Ru2GaAl (Fm-3m) (on the lattice of Co2GaAl) was studied in LDA, where its lowest optical phonon at the zone centre (negative if imaginary) equals 256.5 cm⁻¹.